SrAl₂O₄ (space group P2₁), absolute temperature 300 K by r²SCAN => κL along a 2.8 W m⁻¹ K⁻¹, lattice thermal conductivity along the b axis 2.5 W m⁻¹ K⁻¹, lattice thermal conductivity along the c axis 2.8 W m⁻¹ K⁻¹
LaCrGeO₅ (space group Pbam) by r²SCAN+U and HSE06 => static relative permittivity 12